Simulation summary

Q: What does WC give for spinel CuGa2O4 (Fd-3m) (remark: another spin order may be lower)?
A: The total spin moment is 1.00 μB/formula unit.

Task: estimate the r2SCAN+rVV10 result for Sn3CaSe4 (No. 221).
Answer: total spin moment 0.00 μB/formula unit

Task: estimate the r2SCAN meta-GGA result for GaK3SiO5 (No. 33).
Answer: total spin moment 0.00 μB/formula unit

Q: What does HSE12s give for VMo2Se5Te (No. 8) (remark: another spin order may be lower)?
A: The total spin moment is 1.00 μB/formula unit.

Q: What does DFT-LDA give for Co2NiIn (I4/mmm) (remark: another spin order may be lower)?
A: The total spin moment is 3.00 μB/formula unit.

Task: estimate the r2SCAN+U result for InMnF3 (No. 221).
Answer: total spin moment 0.00 μB/formula unit

Task: estimate the r2SCAN meta-GGA result for Ti12Fe12N5 (F-43m).
Answer: total spin moment 22.28 μB/formula unit

Task: estimate the r2SCAN meta-GGA result for Sc3SeS2 (No. 71).
Answer: total spin moment 0.00 μB/formula unit

Task: estimate the HSE06 hybrid DFT result for LiNaSb2O6 (No. 162).
Answer: total spin moment 0.00 μB/formula unit

Q: What does r2SCAN meta-GGA give for MoCrRuPt (Pmmm)?
A: The total spin moment is 1.65 μB/formula unit.

Q: What does r2SCAN+U give for CrSr3Sb2O9 (No. 164)?
A: The total spin moment is 3.57 μB/formula unit.

Task: estimate the HSE06 hybrid DFT result for Ag2CdGeTe3S (Cm).
Answer: total spin moment 0.00 μB/formula unit

Q: What does PBE+U give for MoMn2Sr3O9 (No. 194) (remark: another spin order may be lower)?
A: The total spin moment is 8.00 μB/formula unit.

Q: What does PBE0 give for Ta2CaO6 (No. 147)?
A: The total spin moment is 0.00 μB/formula unit.

Q: What does r2SCAN+U give for spinel Ga2MnO4?
A: The total spin moment is 0.00 μB/formula unit.

Q: What does r2SCAN meta-GGA give for PdPtAu (P-3m1)?
A: The total spin moment is 0.00 μB/formula unit.